According to r2SCAN shifted to the HSE06 gap, monoclinic K$_3$Ba$_2$TcO$_6$ (#12) has a refractive index at long wavelengths of 2.01, an electronic permittivity of 4.03, a refractive index at 589 nm of 1.75, a birefringence at long wavelengths of 0.240, a birefringence at 589 nm of 0.705 and an onset of direct absorption at 1 per μm of 1.79 eV.

According to r2SCAN+rVV10 shifted to the HSE06 gap, tetragonal CaIn$_2$Te$_4$ (#82) has a refractive index at long wavelengths of 2.72, an electronic permittivity of 7.40, a refractive index at 589 nm of 3.08, a birefringence at long wavelengths of 0.267, a birefringence at 589 nm of 0.333 and an onset of direct absorption at 1 per μm of 2.43 eV.